SrNiYTaO6 [F-43m] by DFT (PBEsol) → cell volume V 478.9 Å³, number of formula units Z 4